Simulation summary

At the DFT-r2SCAN level, the 99Ru Mössbauer spectrum of Ti2Ru3Si (Cmmm) shows a mean IS (vs. metallic Ru) of -0.19 mm/s.